formula  space group  theory  result
WAs<sub>2</sub>  C2/m  r²SCAN  conventional cell volume 204.1 Å³; number of formula units Z 4
Sc2WO6  P42/mnm  r²SCAN+U  volume of the conventional unit cell 211.1 Å³; number of atoms in the cell 18